YAsTe (Pnma, orthorhombic) by r2SCAN with spin–orbit coupling (remark: The undoped crystal's own electrons and holes change the coefficient by 10 μV/K or more up to 10²¹ per cm³ at 300 K, up to 10²¹ at 600 K and up to 10²¹ at 900 K, and the second set's often at heavier doping and lower temperature too. Those values, of which some even have their sign reversed, hang on the overlap, and on giving electrons and holes the same relaxation time. r2SCAN can close a real gap. HSE06 gives these bands no gap) → σ/τ (undoped, 300 K) 64 ×10¹⁸ per Ω m s, σ/τ (undoped, 600 K) 71 ×10¹⁸ per Ω m s, σ/τ (undoped, 900 K) 80 ×10¹⁸ per Ω m s
Zn₂HgS₂Te (I-4m2, tetragonal) by GLLB-SC → directionally averaged hole effective mass (harmonic mean) 0.210 mₑ
HfTiAs (Pnma, orthorhombic) by r2SCAN meta-GGA → volume per atom 17.3 Å^3/atom
Cs3VCl6·4H2O (Immm) by r2SCAN+U → electron effective mass along [100] 6.9 mₑ